Formula; Symmetry; Method; E_f [eV per atom]; measured
NiBr2Cl2; P-3m1; r²SCAN+rVV10; -0.55; -
orthorhombic CoO2Rb; Ima2, #46; r²SCAN+U; -1.38; -
A15 Mo3Pt; Pm-3n, #223; r2SCAN; -0.10; -
monoclinic ordered Ba0.5Sr0.5SiO3; P21, #4; r2SCAN; -3.23; -
hexagonal Ag2AuSn; P-6m2, #187; r2SCAN; 0.10; -
ZrCuSn; P63mc; r2SCAN; -0.42; -
C15 Laves phase TaV2; -; PBEsol; -0.11; -
trigonal Na2Pd2Sn; P-3m1, #164; r2SCAN; -0.35; -
cubic AgBa2O6Sb; Fm-3m, #225; r2SCAN; -1.88; -
orthorhombic F6HgSr2; Immm, #71; r2SCAN; -3.36; -
orthorhombic CaCdH; Cmcm, #63; r2SCAN; -0.41; -
tetragonal Be2PdS3; P-4m2, #115; r2SCAN; -0.96; -
chalcopyrite MgP2Si; -; LAK; -0.54; -
RhBe; Pm-3m; r2SCAN; -0.63; -
orthorhombic AgSr; Cmcm, #63; r2SCAN; -0.29; -
monoclinic CaGeP2S6; P21, #4; r2SCAN; -0.75; -
quartz-type GeO2; -; r2SCAN; -1.76; formation enthalpy -131.7 kcal/mol (quartz type)
cubic AgNZn; F-43m, #216; PBEsol; 0.73; -
rhombohedral AgB2CuS4; R3, #146; HSEsol; -0.35; -
Na2CO2(C2O4); C2/m; HSE06; -1.45; -
monoclinic MnO3Y; P21/c, #14; r²SCAN+U+rVV10; -2.97; -
Ag3Sn; Pm-3m; PBE; 0.00; Ag3Sn (ε, Pmmn): formation enthalpy -16.7 kJ/mol (298 K, nominal composition Ag0.744Sn0.256, tin solution calorimetry)
orthorhombic Ce2MoN3; Immm, #71; r²SCAN+rVV10; -1.43; -
tetragonal CaNiSn; I41md, #109; r2SCAN; -0.41; -